Computed values

DFT (PBEsol) predicts that CsRb2InI6 (R3, no. 146) has a cell volume V (hexagonal axes, Z = 3) of 1510 Å³.